DFT (r2SCAN) gives Pa1 Tc2 Tm1 (space group No. 225) a D_calc of 12.70 g/cm^3, an energy relative to competing phases of 28 meV atom⁻¹ and a Fermi-level density of states of 0.67 per eV per atom.
DFT (r2SCAN) predicts that Cu2 Mg1 O4 (space group No. 74) has a mean atomic volume of 10.0 Å^3/atom.